First-principles data

magnesium gallate in #64
functional: SevenNet-0+D3(BJ) (machine-learned potential)
cell volume: 309.8 Å³
number of formula units Z: 4

GaIn4P4As in R3m
functional: GFN1-xTB (tight binding)
cell volume (hexagonal axes): 774.2 Å³
number of formula units Z: 3

AlB2-type vanadium diboride
functional: LDA
cell volume (3 atoms): 22.51 Å³
volume per atom: 7.504 Å³

Cu2Co in #225
functional: SevenNet-0 (machine-learned potential)
cell volume: 176.6 Å³
number of formula units Z: 4

AlNi2Si in #225
functional: r2SCAN
cell volume (16 atoms): 178.4 Å³

Cs2MgSnTe4 in I-42m
functional: r2SCAN
cell volume: 644.6 Å³
number of formula units Z: 2

zircon-type lutetium orthovanadate
functional: WC
cell volume: 304.9 Å³
number of atoms in the cell: 24

Al2PtAcGe in #107
functional: r2SCAN
cell volume (10 atoms): 209.9 Å³